DFT results

Compound; Functional; Remark; Result
orthorhombic Si2N2O (010) covered by cubic Ag (111); r²SCAN+rVV10; this method failed a lab check: work of separation; work of separation 1.26 J/m²
cubic AlAs (110) covered by tetragonal CdSnP2 (110); r²SCAN+rVV10; -; "work of separation 1.82 J/m²; shortest distance across 2.33 Å; interface dipole 0.02 eV"